* barium aluminum pentafluoride (BaAlF5) [No. 15]: r2SCAN shifted to the HSE06 gap refractive index at 589 nm in a direction 4° from the a axis 1.45, index of refraction along b at a wavelength of 589 nm 1.45, refractive index (589 nm, nearly ⊥ ab plane) 1.48
* Mg2NiO3 [P-3m1], (11-20) surface, 4.5 Å film: PBEsol+SOC surface ionization potential 3.9 eV
* Pt_Ti at the TiSi(010)/Si(110) interface, 1.59×10¹⁴ cm⁻²: HSE06 (remark: another sort of site lies lower; a nearly equal site gives another shift; an idealized interface; the same calculation in r2SCAN failed its lab check) change in the conduction-band Schottky barrier with dopant segregation (doped − undoped) -0.01 eV
* dilead trioxide (Pb2O3) [No. 14]: TASK calculated Eg^dir 1.858 eV
* MgBe2Te3 [No. 9]: HSE06 volume per atom 26 Å3/atom
* LaAgSe2 [No. 113]: r2SCAN+rVV10 electric field gradient Vzz at Se 13.4 ×10²¹ V/m², EFG asymmetry parameter η at the Se site 0.52
* MgGeBr4 [No. 166]: r2SCAN+rVV10 formation energy -1.1 eV/atom
* La2Zn2InGa [No. 156]: r²SCAN magnitude of the Ga quadrupole coupling constant 14.2 MHz, highest Ga NQR frequency 7.09 MHz